Task: estimate the rMS-RPBEl result for GeTe2 (germanium ditelluride) (space group I4/mcm, no. 140).
Answer: unit-cell volume 324.9 Å³, number of formula units Z 4 and volume per atom 27.08 Å³

Q: What does DFT-r2SCAN give for Pr4SiSe3 (space group I4/mmm, no. 139)?
A: The unit-cell volume is 444.3 Å³ and the number of atoms in the cell is 16.

Q: What does r2SCAN+rVV10 give for Re2TeSe3 (space group P-1, no. 2)?
A: The unit-cell volume is 267.0 Å³ and the number of formula units Z is 2.

Task: estimate the DFT-PBE result for SnWO5 (space group Pm, no. 6).
Answer: unit-cell volume 97.91 Å³ and number of atoms in the cell 7

Task: estimate the DFT-PBEsol result for MoPb2 (space group P6422).
Answer: unit-cell volume (Z = 3) 193.0 Å³

Q: What does DFT-r2SCAN give for La2Th2UO10 (space group R-3m, no. 166)?
A: The unit-cell volume (hexagonal axes) is 653.4 Å³ and the number of atoms in the cell is 45.

Task: estimate the DFT-r2SCAN result for La3ScNi8 (space group R3m, no. 160).
Answer: unit-cell volume (hexagonal axes) 560.2 Å³, number of formula units Z 3 and volume per atom 15.56 Å³

Task: estimate the DFT-r2SCAN result for Ta4VSi3 (space group I4/mcm, no. 140).
Answer: unit-cell volume (32 atoms) 484.2 Å³

Q: What does DFT-r2SCAN give for BaPd2P2 (space group P4/mmm, no. 123)?
A: The unit-cell volume is 104.7 Å³ and the number of formula units Z is 1.

Q: What does PET-OMAD-S (machine-learned potential) give for NaCl-type sodium hydride?
A: The unit-cell volume (Z = 4) is 110.3 Å³.

Q: What does DFT (LDA) give for RbLiCdTe2 (space group I-4m2, no. 119)?
A: The unit-cell volume is 294.5 Å³ and the number of atoms in the cell is 10.

Task: estimate the PBE+U result for Eu2GeS4 (space group P21).
Answer: unit-cell volume (14 atoms) 359.9 Å³

Task: estimate the DFT-PBEsol result for FeCo2Ni (space group P4/mmm, no. 123).
Answer: unit-cell volume 42.23 Å³, number of formula units Z 1 and volume per atom 10.56 Å³

Task: estimate the PET-OMat-S (machine-learned potential) result for ScZrCoZn (space group P4mm).
Answer: unit-cell volume (Z = 1) 69.10 Å³ and volume per atom 17.28 Å³

Q: What does SCAN give for In (space group Fm-3m)?
A: The unit-cell volume (4 atoms) is 103.8 Å³.

Task: estimate the DFT-r2SCAN result for Cu2ZnTiS4 (space group I-42m, no. 121).
Answer: unit-cell volume (Z = 2) 301.2 Å³ and volume per atom 18.82 Å³